Calculated properties

Ti3IrGa5 in P-62m; r2SCAN meta-GGA; ρ(300 K) 129.6 uOhm cm
CaMgAu5 in I-4m2; PBEsol with spin–orbit coupling; ρ(300 K) 18.0 uOhm cm
Sc2PdAl8 in P4/mmm; r2SCAN meta-GGA; ρ(300 K) 11.0 uOhm cm
Co3Ni in Pm-3m; DFT (PBEsol); ρ(300 K) 2.0 uOhm cm